Computed values

* tetragonal MnPdSi₂Y (I-4m2, #119): r²SCAN Curie Weiss temperature -130 K
* VCrAlC (P-3m1): r²SCAN (remark: With all its spins parallel, the crystal lies 120 meV per spin above this order in r2SCAN, which is far more than in the model. So its spins don't follow the model, and none of these values can be relied on) Curie Weiss temperature -64 K
* Mo3SeCl7 (P3m1): r²SCAN+U+rVV10 Curie Weiss temperature -21 K
* Na2Mn2O3 (P43212): r²SCAN Curie Weiss temperature -826 K